* awaruite (Ni3Fe): BLYP total magnetic moment 4.65 μB per formula unit
* hafnium tantalum carbide Hf3TaC4 (space group R-3m): r²SCAN magnetic moment per formula unit 0.00 μB
* dilithium sulfate (space group I-42m): r²SCAN net moment 0.00 μB per formula unit
* SrRhBi2 intermetallic (space group Cmcm): r²SCAN magnetic moment 0.00 μB per formula unit